First-principles data

With r²SCAN+U+rVV10, we obtain for MgAl2O4 spinel (Fd-3m) a calculated band gap of 6.18 eV.
Calculations on Cu3PS4 (Pmn21) with r²SCANh yield a calculated band gap of 2.19 eV.
Calculations on MgCaO2 (Pmmn) with r2SCAN meta-GGA yield a calculated band gap of 5.04 eV.
Calculations on TaW2CN2 (Cm) with HSEsol yield a calculated band gap of 0.00 eV.